Simulation summary

1. Nb₄Ni₂N [Fd3̄m, no. 227]: r²SCAN ħω_p 2.02 eV, r.m.s. Fermi speed 1.97 ×10⁵ m/s, ρ·λ 25.8 ×10⁻¹⁶ Ω m²
2. Ag₃Br₃F [Cmcm, no. 63]: r²SCAN+rVV10 ħω_p 2.54 eV, r.m.s. Fermi speed 3.34 ×10⁵ m/s, ρ·λ 28.3 ×10⁻¹⁶ Ω m², minimum plasma frequency 0.45 eV, ħω_p (max) 4.10 eV, product of bulk resistivity and mean free path (ρ_0λ) along the optimal axis 11.3 ×10⁻¹⁶ Ω m²
3. La₃Ag₂In₄ [C2/m, no. 12]: r²SCAN ħω_p 2.22 eV, r.m.s. Fermi speed 3.11 ×10⁵ m/s, ρ·λ 33.5 ×10⁻¹⁶ Ω m², minimum plasma frequency 2.09 eV, ħω_p (max) 2.43 eV, product of bulk resistivity and mean free path (ρ_0λ) along the optimal axis 26.5 ×10⁻¹⁶ Ω m²
4. AgIn8Ga2 [Immm]: r²SCAN ħω_p 7.51 eV, r.m.s. Fermi speed 11.1 ×10⁵ m/s, ρ·λ 10.0 ×10⁻¹⁶ Ω m², minimum plasma frequency 7.41 eV, ħω_p (max) 7.69 eV, product of bulk resistivity and mean free path (ρ_0λ) along the optimal axis 9.52 ×10⁻¹⁶ Ω m²
5. V₃Cr₂Fe [P4/mmm, no. 123]: r²SCAN ħω_p 4.58 eV, r.m.s. Fermi speed 4.82 ×10⁵ m/s, ρ·λ 12.2 ×10⁻¹⁶ Ω m², minimum plasma frequency 4.30 eV, ħω_p (max) 4.72 eV, product of bulk resistivity and mean free path (ρ_0λ) along the optimal axis 11.1 ×10⁻¹⁶ Ω m²
6. SrAu₂Ga [Pnma, no. 62]: r²SCAN ħω_p 3.12 eV, r.m.s. Fermi speed 6.02 ×10⁵ m/s, ρ·λ 32.7 ×10⁻¹⁶ Ω m², minimum plasma frequency 2.01 eV, ħω_p (max) 4.03 eV, product of bulk resistivity and mean free path (ρ_0λ) along the optimal axis 21.5 ×10⁻¹⁶ Ω m²
7. Sr₂BiS₄ [Pbam, no. 55]: r²SCAN+rVV10 ħω_p 1.93 eV, r.m.s. Fermi speed 2.55 ×10⁵ m/s, ρ·λ 41.1 ×10⁻¹⁶ Ω m², minimum plasma frequency 1.60 eV, ħω_p (max) 2.33 eV, product of bulk resistivity and mean free path (ρ_0λ) along the optimal axis 33.1 ×10⁻¹⁶ Ω m²
8. Nb3Fe8Cu [R3m]: r²SCAN ħω_p 2.59 eV, r.m.s. Fermi speed 1.99 ×10⁵ m/s, ρ·λ 17.2 ×10⁻¹⁶ Ω m², minimum plasma frequency 2.35 eV, ħω_p (max) 2.69 eV, product of bulk resistivity and mean free path (ρ_0λ) along the optimal axis 15.6 ×10⁻¹⁶ Ω m²
9. Sr₂Ni₃Ge₂ [Pmma, no. 51]: r²SCAN ħω_p 2.66 eV, r.m.s. Fermi speed 2.97 ×10⁵ m/s, ρ·λ 22.9 ×10⁻¹⁶ Ω m², minimum plasma frequency 0.89 eV, ħω_p (max) 3.57 eV, product of bulk resistivity and mean free path (ρ_0λ) along the optimal axis 13.1 ×10⁻¹⁶ Ω m²
10. Fe₃Rh₁₂Al [P4/mmm, no. 123]: r²SCAN ħω_p 4.10 eV, r.m.s. Fermi speed 3.26 ×10⁵ m/s, ρ·λ 10.8 ×10⁻¹⁶ Ω m², minimum plasma frequency 3.11 eV, ħω_p (max) 4.51 eV, product of bulk resistivity and mean free path (ρ_0λ) along the optimal axis 9.15 ×10⁻¹⁶ Ω m²
11. La₂Ni₂Al [Cmmm, no. 65]: r²SCAN ħω_p 3.85 eV, r.m.s. Fermi speed 4.49 ×10⁵ m/s, ρ·λ 15.6 ×10⁻¹⁶ Ω m², minimum plasma frequency 2.80 eV, ħω_p (max) 4.53 eV, product of bulk resistivity and mean free path (ρ_0λ) along the optimal axis 11.8 ×10⁻¹⁶ Ω m²
12. Nb3MnFe8 [R3m]: r²SCAN ħω_p 2.80 eV, r.m.s. Fermi speed 2.35 ×10⁵ m/s, ρ·λ 16.3 ×10⁻¹⁶ Ω m², minimum plasma frequency 2.61 eV, ħω_p (max) 2.89 eV, product of bulk resistivity and mean free path (ρ_0λ) along the optimal axis 15.0 ×10⁻¹⁶ Ω m²